Calculated properties

tetragonal Ba₂Nb₅O₉(001)/orthorhombic ScAlN₂(110) [wurtzite (10-10)] Schottky contact | r2SCAN+rVV10 with HSE06 band edges (remark: this method failed a lab check: a barrier's change between two metals on one substrate) | n-type SBH 1.28 eV | p-type SBH 2.93 eV
Ta₂B/Ge(110) metal-semiconductor junction | r2SCAN with HSE06 band edges (remark: this method failed its lab check) | n-type SBH 0.49 eV | p-type SBH 0.16 eV
face-centered cubic Au(111)/tetragonal CuAlS₂(110) Schottky contact, coincidence cell 2 | r2SCAN+rVV10 with HSE06 band edges (remark: this method failed a lab check: a barrier's change between two metals on one substrate) | n-type SBH 2.03 eV | p-type SBH 1.11 eV
Re(0001) coating on corundum-structured Ga₂O₃(0001) | r2SCAN+rVV10 with HSE06 band edges | n-type SBH 1.64 eV
Fm-3m Cu(100) on Pmc21 AlGaN2(010) [wurtzite (10-10)] | r2SCAN+rVV10 with HSE06 band edges (remark: this method failed a lab check: a barrier's change between two metals on one substrate) | n-type SBH 2.19 eV | p-type SBH 2.20 eV
Nb/GaP(110) metal-semiconductor junction | r2SCAN with HSE06 band edges (remark: this method failed a lab check: a barrier's change between two contacts on one III–V crystal; this method failed a lab check: a barrier's change between two nitrides or other such compounds on Si or Ge) | n-type SBH 1.27 eV | p-type SBH 0.96 eV
cubic LaS(100)/cubic ZnS(100) Schottky contact, coincidence cell 2 | r2SCAN+rVV10 with HSE06 band edges (remark: this method failed a lab check: a barrier's change between two metals on one substrate) | n-type SBH 0.747 eV | p-type SBH 2.66 eV
Cr(110) on Mg-ended KMgF3(001) (cubic perovskite structure) | r2SCAN+rVV10 with HSE06 band edges | n-type SBH 3.72 eV
amorphous SnₓZr₁₋ₓO₂ (x = 0.6) in contact with 4H-SiC | r2SCAN with hybrid band edges (remark: a learned potential made the glass; this method failed a lab check: barrier for electrons) | electron tunneling barrier -0.854 eV
monolayer SnS supported on Ru(101̄0) | r2SCAN+rVV10 with HSE06 band edges (remark: the sheet didn't stay whole; this method failed a lab check: a barrier's change between two contacts, against spectra) | n-type SBH 0.377 eV | p-type SBH 1.76 eV
amorphous Al₀.₉Lu₀.₁O₁.₅ in contact with GaN | r2SCAN with hybrid band edges (remark: a learned potential made the glass; this method failed a lab check: barrier for electrons) | electron tunneling barrier 2.383 eV
NbO/β-Ga₂O₃(001) metal-semiconductor junction | r2SCAN with HSE06 band edges (remark: this method failed its lab check) | n-type SBH 0.19 eV | p-type SBH 3.99 eV
cubic NbN(100)/rhombohedral InGaZnO₄(112̄0) Schottky contact | r2SCAN+rVV10 with HSE06 band edges (remark: this method failed a lab check: a barrier's change between two metals on one substrate) | n-type SBH -0.133 eV | p-type SBH 3.12 eV
Re₃B/GaN(0001̄) metal-semiconductor junction | r2SCAN with HSE06 band edges (remark: this method failed its lab check) | n-type SBH 0.79 eV | p-type SBH 2.36 eV
ScPt₃/InP(001) metal-semiconductor junction | r2SCAN with HSE06 band edges (remark: this method failed its lab check) | n-type SBH 0.33 eV | p-type SBH 1.01 eV
Cr₃Si/GaAs(001) metal-semiconductor junction | r2SCAN with HSE06 band edges (remark: this method failed a lab check: a barrier's change between two contacts on one III–V crystal; this method failed a lab check: a barrier's change between two nitrides or other such compounds on Si or Ge) | n-type SBH 0.519 eV | p-type SBH 0.707 eV
hexagonal YSi₂(101̄0)/tetragonal InGaP₂(001) [zincblende (100)] Schottky contact | r2SCAN+rVV10 with HSE06 band edges (remark: this method failed a lab check: a barrier's change between two metals on one substrate) | n-type SBH 0.406 eV | p-type SBH 1.37 eV
cubic PrH₂(111)/monoclinic ScAl₃N₄(010) [wurtzite (11-20)] Schottky contact | r2SCAN+rVV10 with HSE06 band edges (remark: this method failed a lab check: a barrier's change between two metals on one substrate; 4f levels left out) | n-type SBH 1.99 eV | p-type SBH 3.05 eV
Rh₂Sn/SiGe(110) metal-semiconductor junction | r2SCAN with HSE06 band edges (remark: this method failed its lab check) | n-type SBH 0.57 eV | p-type SBH 0.47 eV
In in place of Si at the interface of NiSi2(110) on Si(110), 1.59×10¹⁴ per cm² | DFT-r2SCAN (remark: an idealized interface; this method failed its lab check) | Schottky barrier height for electrons, φ_Bn 0.38 eV | hole Schottky barrier height 0.40 eV
Cu(111) on YF3(010) (β-YF3 structure) | r2SCAN+rVV10 with HSE06 band edges | n-type SBH 3.97 eV
α-Al(110)/monoclinic YNbO₄(010) Schottky contact, coincidence cell 2 | r2SCAN+rVV10 with HSE06 band edges (remark: this method failed a lab check: a barrier's change between two metals on one substrate) | n-type SBH 0.477 eV | p-type SBH 4.71 eV